Simulation summary

Within HSE06, BiNa3S4 (space group No. 121) (same cell size and shape as Ag3BiS4) is found to have a calculated Eg^dir of 2.567 eV.
CuInPbS3 (space group No. 40) was studied in HSE06, where its calculated Eg^dir equals 1.592 eV.
Within SCAN0, CdK2S4Sn (space group No. 121) ((110) plane strained biaxially by +0.5%) is found to have a calculated Eg^dir of 4.200 eV.
Br6Cs3Sb (space group No. 225) was studied in HSE06@PBE, where its calculated Eg^dir equals 3.599 eV.
CuAu-ordered AlAs2Ga (under an applied pressure of 2 GPa) was studied in HSE06, where its calculated Eg^dir equals 2.092 eV.
Within B3PW91, MgCd4STe4 (space group I-4m2) is found to have a calculated Eg^dir of 2.136 eV.
OS2Sc6Se6 (space group No. 44) was studied in PBEsol, where its calculated Eg^dir equals 2.213 eV.
Na3PSe4 (space group Pmn21) was studied in r2SCAN, where its calculated Eg^dir equals 2.380 eV.